Calculated properties

rhombohedral NbKO$_{3}$ was studied in r2SCAN, where its volume of the unit cell (hexagonal axes, 15 atoms) equals 195.1 Å³ and its volume per atom equals 13.01 Å³.